r2SCAN predicts that CsCaCo$_4$P$_4$ (P4/mmm) has a unit-cell volume of 176.0 Å³, a number of formula units Z of 1 and a volume per atom of 17.60 Å³.